We ran r2SCAN on SrMg6Sn2 in P4/mmm and found that its total magnetic moment per formula unit is 0.00 μB.

We ran r2SCAN on CaAuAl2 in Cmcm and found that its total magnetic moment per formula unit is 0.00 μB.

We ran PBE on Na5Ni3H12 in Im-3m and found that its total magnetic moment per formula unit is 0.00 μB.

When ScNi2Si2 in I4/mmm is calculated with r2SCAN, the total magnetic moment per formula unit is 0.00 μB.

We ran HSE06 on HfTe3O8 in Ia-3 and found that its total magnetic moment per formula unit is 0.00 μB.

We ran WC on TiTaO4 in I41md (remark: other calculations of this phase find no net moment) and found that its total magnetic moment per formula unit is 0.99 μB.

We ran r2SCAN on stannite CZGeSe in I-42m and found that its total magnetic moment per formula unit is 0.00 μB.

When NiSc4N3 in P4/mmm is calculated with r2SCAN, the total magnetic moment per formula unit is 0.00 μB.